Calculations on Li2BaSnSTeSe2 [Cm] with AM05 yield a conventional cell volume of 448.5 Å³ and a number of formula units Z of 2.
With PET-OMAD-S (machine-learned potential), we obtain for monoclinic ordered Hf0.25Ti0.75O2 [Cm, monoclinic] (remark: doubtful) a conventional cell volume of 298.6 Å³ and a number of atoms in the cell of 24.
Calculations on triclinic Ca16F7N8S [P-1, triclinic] with HSE yield a conventional cell volume (32 atoms) of 517.4 Å³ and a volume per atom of 16.17 Å³.
With r²SCAN, we obtain for InS [Pnnm] a conventional cell volume of 198.6 Å³, a number of formula units Z of 4 and a volume per atom of 24.83 Å³.
Calculations on orthorhombic ordered In0.25Al0.75As [Amm2, orthorhombic] with GGA-PBEsol yield a conventional cell volume (16 atoms) of 386.2 Å³ and a volume per atom of 24.13 Å³.
With HSE06+D3, we obtain for rhombohedral InTe3V [R-3m, rhombohedral] a conventional cell volume (hexagonal axes, 30 atoms) of 904.8 Å³.
With LDA, we obtain for Na2PdC2 [P-3m1] a conventional cell volume of 85.01 Å³ and a number of formula units Z of 1.
With GGA-PBEsol, we obtain for orthorhombic AuSrZn [Pnma, orthorhombic] a conventional cell volume of 274.3 Å³ and a number of formula units Z of 4.
With r²SCAN, we obtain for tetragonal Ca2InP3Pd7 [I-4m2, tetragonal] a conventional cell volume of 446.7 Å³ and a number of formula units Z of 2.
With r²SCAN, we obtain for tetragonal La2MnPd3Sn4 [P-4m2, tetragonal] a conventional cell volume of 229.8 Å³ and a number of formula units Z of 1.
Calculations on tetragonal RuSn2 [P42/mnm, tetragonal] with GGA-PBEsol yield a conventional cell volume of 140.3 Å³, a number of formula units Z of 2 and a volume per atom of 23.38 Å³.
Calculations on ScNbFeRu [P4mm] with r²SCAN yield a conventional cell volume of 62.00 Å³ and a number of formula units Z of 1.
With r²SCAN, we obtain for hexagonal BaGa2Pd3 [P6/mmm, hexagonal] a conventional cell volume of 115.6 Å³ and a number of formula units Z of 1.
Calculations on trigonal Al2CHf4N [P-3m1, trigonal] with PET-MAD-S 1.6 (machine-learned potential) yield a conventional cell volume (8 atoms) of 128.0 Å³ and a volume per atom of 16.01 Å³.
Calculations on orthorhombic ordered CdTe0.75S0.25 [Amm2, orthorhombic] with OFR2 yield a conventional cell volume of 532.6 Å³, a number of atoms in the cell of 16 and a volume per atom of 33.29 Å³.
Calculations on ZrAl3-type MgPd3 with r²SCAN yield a conventional cell volume of 243.0 Å³ and a number of formula units Z of 4.
Calculations on Cu2SnSiAs4 [I-42m] with r²SCAN yield a conventional cell volume of 351.0 Å³ and a number of formula units Z of 2.
With LDA, we obtain for trigonal HfN4TaZr2 [P3m1, trigonal] a conventional cell volume of 88.21 Å³ and a number of atoms in the cell of 8.
With rMS-RPBEl, we obtain for trigonal CGe3Pb3Sn [P3m1, trigonal] a conventional cell volume of 224.8 Å³ and a number of atoms in the cell of 8.
With PET-MAD-S 1.6 (machine-learned potential), we obtain for tetragonal AsGa2InP2 [I-4m2, tetragonal] a conventional cell volume of 274.6 Å³ and a number of atoms in the cell of 12.
With r²SCAN, we obtain for rhombohedral Ni3Se8 [R-3, rhombohedral] a conventional cell volume (hexagonal axes) of 638.6 Å³, a number of formula units Z of 3 and a volume per atom of 19.35 Å³.
With MACE-MPA-0 (machine-learned potential), we obtain for spinel Cr2FeS4 [Fd-3m, cubic] a conventional cell volume of 976.2 Å³, a number of formula units Z of 8 and a volume per atom of 17.43 Å³.
Calculations on CaYAlO4 [I4mm] with GGA-PBE yield a conventional cell volume of 160.4 Å³ and a number of formula units Z of 2.
Calculations on trigonal Br4C3GeLi2 [P-3m1, trigonal] with r2SCAN+rVV10 yield a conventional cell volume of 437.4 Å³ and a number of atoms in the cell of 20.
With HSE, we obtain for TiNb2Al9 [Fmmm] a conventional cell volume (48 atoms) of 754.4 Å³.
With HISS, we obtain for hexagonal InMn [P6/mmm, hexagonal] a conventional cell volume of 140.3 Å³ and a number of atoms in the cell of 6.
With PBE+D3(BJ), we obtain for hexagonal GaInS2 [P-6m2, hexagonal] a conventional cell volume of 190.6 Å³, a number of formula units Z of 2 and a volume per atom of 23.82 Å³.
With r²SCAN, we obtain for orthorhombic GeO8Si2Sn [Cmmm, orthorhombic] a conventional cell volume of 221.1 Å³, a number of formula units Z of 2 and a volume per atom of 9.211 Å³.
Calculations on hexagonal B4MgV [P6/mmm, hexagonal] with GGA-PBEsol yield a conventional cell volume of 51.42 Å³ and a number of formula units Z of 1.
Calculations on cubic B6K [Pm-3m, cubic] with revPBE+D3 yield a conventional cell volume (Z = 1) of 73.57 Å³.
Calculations on monoclinic Cd2O8Sn3 [C2/m, monoclinic] with MACE-MPA-0 (machine-learned potential) yield a conventional cell volume (26 atoms) of 369.0 Å³ and a volume per atom of 14.19 Å³.
Calculations on tetragonal TlInSe2 [I4/mcm] with GGA-PBEsol yield a conventional cell volume of 434.4 Å³, a number of formula units Z of 4 and a volume per atom of 27.15 Å³.